Ir4Co [I4/m] by DFT (PBEsol) (remark: doubtful: two programs disagree under PBEsol; other calculations of this phase find no net moment) → magnetic moment 1.34 μB/formula unit
scandium oxide (Sc₂O₃) [Pna2₁] by HSE06 hybrid DFT → net moment 0.00 μB/formula unit
V2MoN3 [P-62m] by r2SCAN meta-GGA → total magnetic moment per formula unit 0.00 μB
lutetium bismuth oxide (LuBiO₃) [R3c] by r²SCANh → magnetic moment 0.00 μB/formula unit